YV0.5Al0.5O3 (Pnma, orthorhombic), random alloy
functional: r2SCAN+U
mixing energy: 9.9 meV/atom
interaction parameter: 0.198 eV per shared site
net spin moment: 0.20 μB/atom
density: 5.43 g/cm³
volume above Vegard's law: 0.2 %